Computed values

Eu2Si2O7 in P21/c
functional: r2SCAN
J$_{s}$: 1.05 T

Fe$_{2}$Pd$_{5}$Pt$_{2}$ in C2/m, monoclinic
functional: r2SCAN
J$_{s}$: 0.80 T
spin polarization ratio at the Fermi level: -48 %

Bi$_{2}$MgCoO$_{6}$ in P2$_{1}$/c, monoclinic
functional: r2SCAN+U
J$_{s}$: 0.086 T
spin polarization ratio at the Fermi level: -37 %

MnIrS$_{3}$ in R$\bar{3}$, rhombohedral
functional: r2SCAN
J$_{s}$: 0.54 T
spin polarization ratio at the Fermi level: 100 %

NpIr$_{2}$B$_{2}$C in I4/mmm, tetragonal
functional: r2SCAN
J$_{s}$: 0.53 T
spin polarization ratio at the Fermi level: 44 %

MnTaSe$_{4}$ in P2/m, monoclinic
functional: r2SCAN+rVV10
J$_{s}$: 0.34 T
spin polarization ratio at the Fermi level: 60 %

La$_{2}$Cu in I4/mmm, tetragonal
functional: r2SCAN
J$_{s}$: 0.16 T
spin polarization ratio at the Fermi level: -8 %

CsRb$_{2}$PuF$_{6}$ in P2$_{1}$/c, monoclinic
functional: r2SCAN
J$_{s}$: 0.25 T

Ra$_{2}$Cu$_{3}$O$_{4}$Cl$_{2}$ in I4/mmm, tetragonal
functional: r2SCAN+U
J$_{s}$: 0.051 T

Tl$_{2}$Mn$_{2}$SbSe$_{6}$ in C2/m, monoclinic
functional: r2SCAN+rVV10
J$_{s}$: 0.29 T
spin polarization ratio at the Fermi level: 91 %

CrAmO$_{6}$ in C2, monoclinic
functional: r2SCAN+rVV10
J$_{s}$: 0.32 T

NaScPuBr6 in P-31c
functional: r2SCAN+rVV10
J$_{s}$: 0.25 T